First-principles data

* Pt2Ni3 in I4/mmm, (101) surface, 7.9 Å film: PBEsol+DMFT electronic specific heat coefficient Cel/T 57.80 mJ/(mol K²)
* Bi3AuO7 in C222_1, No. 20: r2SCAN energy above the convex hull 115 meV/atom, E_coh per atom 3.58 eV atom⁻¹, total density of states (TDOS) at EF 0.15 per eV per atom, unrenormalized Sommerfeld coefficient γ0 3.8 mJ/(mol K²), ρ 9.73 g/cm3, formation enthalpy with spin-orbit coupling -0.719 eV atom⁻¹
* Ca3Ga2N4 in C2/m, No. 12: r2SCAN vibrational contribution to the entropy at 50 K 7.2 J/(mol K), vibrational contribution to the entropy at 100 K 36.9 J/(mol K), vibrational contribution to the entropy at 200 K 113.4 J/(mol K), vibrational contribution to the entropy at 298 K 179.1 J/(mol K), vibrational contribution to the entropy at 600 K 317.7 J/(mol K), vibrational contribution to the entropy at 1000 K 428.4 J/(mol K)
* Ti8CoAg3 in P4/mmm, No. 123: r2SCAN energy above the convex hull 0.0 meV/atom, E_coh per atom 4.33 eV atom⁻¹, total density of states (TDOS) at EF 0.53 per eV per atom, unrenormalized Sommerfeld coefficient γ0 15.0 mJ/(mol K²), ρ 6.45 g/cm3
* PrVO4 in I4_1/amd, No. 141: r²SCAN, quasi-harmonic to first order, at constant pressure, with the electrons' part, if any heat capacity at constant pressure at 300 K (r2SCAN) 112.2 J/(mol K)
* NbAl in Cmmm, No. 65: PET-OMAD-S (machine-learned potential) lowest zone-centre optic mode frequency (negative when imaginary) 200.1 cm^-1, average linear thermal expansion coefficient at 300 K 8.098 ×10⁻⁶ K⁻¹, mean Gruneisen parameter ⟨γ⟩ (300 K) 1.534, Cp at 300 K 45.58 J/(mol K), 298.15 K entropy 52.56 J/(mol K)
* Sn(PO4)F in Pnma, No. 62: r2SCAN vibrational contribution to the entropy at 50 K 9.1 J/(mol K), vibrational contribution to the entropy at 100 K 32.9 J/(mol K), vibrational contribution to the entropy at 200 K 81.9 J/(mol K), vibrational contribution to the entropy at 298 K 123.9 J/(mol K), vibrational contribution to the entropy at 600 K 219.8 J/(mol K), vibrational contribution to the entropy at 1000 K 301.0 J/(mol K)
* γ-GaSe: r²SCAN+rVV10 vibrational contribution to the entropy at 50 K 9.0 J/(mol K), vibrational contribution to the entropy at 100 K 25.2 J/(mol K), vibrational contribution to the entropy at 200 K 52.0 J/(mol K), vibrational contribution to the entropy at 298 K 70.2 J/(mol K), vibrational contribution to the entropy at 600 K 103.8 J/(mol K), vibrational contribution to the entropy at 1000 K 129.0 J/(mol K); vs measured: GaSe (phase not stated): standard entropy 16.8 cal/(mol K) (298 K)
* La3ScO6 in R-3: r2SCAN isochoric molar heat capacity at 50 K 36 J/(mol K), isochoric molar heat capacity at 100 K 98 J/(mol K), isochoric molar heat capacity at 200 K 178 J/(mol K), isochoric molar heat capacity at 298 K 211 J/(mol K), isochoric molar heat capacity at 600 K 238 J/(mol K), isochoric molar heat capacity at 1000 K 245 J/(mol K)
* NbW7 in P4/mmm, No. 123: PBEsol+DMFT electronic specific heat coefficient Cel/T 6.736 mJ/(mol K²)
* Mg5Pt6Zn in Cmmm: r2SCAN energy above the convex hull 0.0 meV/atom, E_coh per atom 4.54 eV atom⁻¹, total density of states (TDOS) at EF 0.20 per eV per atom, unrenormalized Sommerfeld coefficient γ0 5.8 mJ/(mol K²), ρ 12.36 g/cm3, formation enthalpy with spin-orbit coupling -0.830 eV atom⁻¹
* LiSr4Si4N8F in P4nc, No. 104: r2SCAN vibrational contribution to the entropy at 50 K 18 J/(mol K), vibrational contribution to the entropy at 100 K 76 J/(mol K), vibrational contribution to the entropy at 200 K 203 J/(mol K), vibrational contribution to the entropy at 298 K 315 J/(mol K), vibrational contribution to the entropy at 600 K 567 J/(mol K), vibrational contribution to the entropy at 1000 K 779 J/(mol K)
* VW3Se7Te in P3m1, No. 156: PBEsol+DMFT electronic specific heat coefficient Cel/T 22.00 mJ/(mol K²)
* Ir2AgRu4 in Imm2, at 6 GPa: PBEsol+DMFT electronic specific heat coefficient Cel/T 18.263 mJ/(mol K²)
* Ba2Pd6ZnGa in C2/m: r2SCAN energy above the convex hull 67 meV/atom, E_coh per atom 3.89 eV atom⁻¹, total density of states (TDOS) at EF 0.30 per eV per atom, unrenormalized Sommerfeld coefficient γ0 7.1 mJ/(mol K²), ρ 8.05 g/cm3
* HfCrN in P4/nmm: PBEsol+DMFT electronic specific heat coefficient Cel/T 5.097 mJ/(mol K²)
* Li2C2 in Immm, No. 71: r2SCAN isochoric molar heat capacity at 50 K 4.4 J/(mol K), isochoric molar heat capacity at 100 K 24.0 J/(mol K), isochoric molar heat capacity at 200 K 59.2 J/(mol K), isochoric molar heat capacity at 298 K 74.4 J/(mol K), isochoric molar heat capacity at 600 K 88.4 J/(mol K), isochoric molar heat capacity at 1000 K 94.4 J/(mol K); vs measured: heat capacity 17 cal/(mol K)
* Ag2InGaO4 in P-3m1, No. 164: r2SCAN isochoric molar heat capacity at 50 K 40.8 J/(mol K), isochoric molar heat capacity at 100 K 80.8 J/(mol K), isochoric molar heat capacity at 200 K 134.4 J/(mol K), isochoric molar heat capacity at 298 K 162.4 J/(mol K), isochoric molar heat capacity at 600 K 188.8 J/(mol K), isochoric molar heat capacity at 1000 K 195.2 J/(mol K)
* Zr6Mn7 in C2/m, No. 12: r2SCAN energy above the convex hull 36 meV/atom, E_coh per atom 4.47 eV atom⁻¹, total density of states (TDOS) at EF 0.95 per eV per atom, unrenormalized Sommerfeld coefficient γ0 29.0 mJ/(mol K²), ρ 6.62 g/cm3
* Ca7Si16O39 in R3, No. 146: r²SCAN, harmonic upper-to-lower edge frequency ratio of the lowest phonon band gap (r2SCAN, 1 if no gap) 1.02, zero-point energy (r2SCAN) 93.4 meV/atom, r2SCAN vibrational entropy at 298 K 998 J/(mol K)
* Al5C3N in P6_3/mmc, No. 194: r2SCAN vibrational contribution to the entropy at 50 K 1.8 J/(mol K), vibrational contribution to the entropy at 100 K 15.3 J/(mol K), vibrational contribution to the entropy at 200 K 61.2 J/(mol K), vibrational contribution to the entropy at 298 K 110.7 J/(mol K), vibrational contribution to the entropy at 600 K 233.1 J/(mol K), vibrational contribution to the entropy at 1000 K 338.4 J/(mol K)
* Li6CuB4O10 in P-1, No. 2: r2SCAN isochoric molar heat capacity at 50 K 34 J/(mol K), isochoric molar heat capacity at 100 K 107 J/(mol K), isochoric molar heat capacity at 200 K 239 J/(mol K), isochoric molar heat capacity at 298 K 326 J/(mol K), isochoric molar heat capacity at 600 K 441 J/(mol K), isochoric molar heat capacity at 1000 K 489 J/(mol K)
* FeNiIr in Imm2, No. 44: r2SCAN energy above the convex hull 118 meV/atom, E_coh per atom 5.51 eV atom⁻¹, total density of states (TDOS) at EF 0.93 per eV per atom, unrenormalized Sommerfeld coefficient γ0 6.60 mJ/(mol K²), ρ 13.72 g/cm3, formation enthalpy with spin-orbit coupling -0.041 eV atom⁻¹
* Ti3NiS6 in R-3, No. 148: PBEsol+DMFT electronic specific heat coefficient Cel/T 12.79 mJ/(mol K²); vs measured: Ni0.3333TiS2 (alloy): Sommerfeld coefficient 10 mJ/(mol K²)